At the hybrid DFT (HSE06) level, triclinic C16H22N2 in P-1 shows a theoretical band gap of 4.15 eV.